Simulation summary

compound & space group & method & result \\
\hline
Na$_2$YNpSe$_4$ & P2/m & r2SCAN+rVV10 & per-atom electron population of the occupied Y(4d) states 1.8; per-atom electron population of the occupied Np(6d) states 2.0; per-atom electron population of the occupied Np(5f) states 4.2; band center ε_5f − E$_{VBM}$ of occupied Np states -0.78 eV; per-atom electron population of the occupied Se(4p) states 4.8; band center ε_4p − E$_{VBM}$ of occupied Se states -3.07 eV \\
Ca$_2$AuSn & P4/mmm & DFT (r2SCAN) & per-atom electron population of the occupied Au(5d) states 9.8; occupied Au 5d band centre relative to E$_F$ -4.69 eV; per-atom electron population of the occupied Sn(5s) states 1.7; occupied Sn 5s band centre relative to E$_F$ -7.03 eV; per-atom electron population of the occupied Sn(5p) states 3.5; occupied Sn 5p band centre relative to E$_F$ -1.86 eV \\
Li2CaHfCl8 & P-1 & r2SCAN+rVV10 & per-atom electron population of the occupied Hf(5d) states 2.4; per-atom electron population of the occupied Cl(3p) states 5.6; band center ε_3p − E$_{VBM}$ of occupied Cl states -1.44 eV \\
Ca$_2$Pd$_7$In$_{12}$ & P$\bar{6}$ & DFT (r2SCAN) & per-atom electron population of the occupied Pd(4d) states 9.4; occupied Pd 4d band centre relative to E$_F$ -3.29 eV; per-atom electron population of the occupied In(5s) states 1.1; occupied In 5s band centre relative to E$_F$ -5.81 eV; per-atom electron population of the occupied In(5p) states 2.1; occupied In 5p band centre relative to E$_F$ -3.28 eV \\
β-PbF$_2$ & - & DFT (r2SCAN) & per-atom electron population of the occupied Pb(6s) states 1.9; band center ε_6s − E$_{VBM}$ of occupied Pb states -4.29 eV; per-atom electron population of the occupied Pb(6p) states 0.7; band center ε_6p − E$_{VBM}$ of occupied Pb states -3.21 eV; per-atom electron population of the occupied F(2p) states 5.6; band center ε_2p − E$_{VBM}$ of occupied F states -2.51 eV \\
Ba$_2$Pt$_6$ZnP & R$\bar{3}$m & DFT (r2SCAN) & per-atom electron population of the occupied Ba(5p) states 6.0; occupied Ba 5p band centre relative to E$_F$ -13.58 eV; per-atom electron population of the occupied Pt(5d) states 9.1; occupied Pt 5d band centre relative to E$_F$ -3.18 eV; per-atom electron population of the occupied Zn(3d) states 10; occupied Zn 3d band centre relative to E$_F$ -7.13 eV \\
TiRhGa & P$\bar{6}$2m & DFT (r2SCAN) & per-atom electron population of the occupied Ga(4p) states 2.4; occupied Ga 4p band centre relative to E$_F$ -3.23 eV \\
Li$_6$Ti$_2$O$_7$ & P$\bar{1}$ & DFT (r2SCAN) & per-atom electron population of the occupied Ti(3d) states 2.0; band center ε_3d − E$_{VBM}$ of occupied Ti states -2.89 eV; per-atom electron population of the occupied O(2p) states 5.1; band center ε_2p − E$_{VBM}$ of occupied O states -1.90 eV \\